Calculated properties

Ir₂Ru (P-3m1, #164); r2SCAN+rVV10; cell volume (3 atoms): 41.58 Å³; volume per atom: 13.86 Å³
YAsTe4 (P4mm); r2SCAN+D4; cell volume: 174.2 Å³; number of atoms in the cell: 6; volume per atom: 29.04 Å³
Mo4Co3Ni3 (P3m1); DFT-r2SCAN; unit cell volume: 129.7 Å³; number of formula units Z: 1
PdNi₅Si₃ (Amm2, #38); r2SCAN+rVV10; unit-cell volume (Z = 2): 203.2 Å³